Calculated properties

Co3Be2B4 (P6/mmm) by r2SCAN meta-GGA -> largest atomic moment 0.92 μB, magnetisation 0.47 T, size of the spin polarisation at Fermi level 15 %, lead of parallel spins over the best other order 8 meV per magnetic atom